Calculated properties

Compound  Space group  System  Theory  Frequency at which the normalised accumulated lattice thermal conductivity reaches 50% [cm-1]  Frequency at which the normalised accumulated lattice thermal conductivity reaches 90% [cm-1]
YBi2O4Cl  P4/mmm  at 600 K  DFT-r2SCAN  66  327
rhombohedral LiNbO$_{2}$  R3m  at 300 kelvin  DFT-r2SCAN  146  292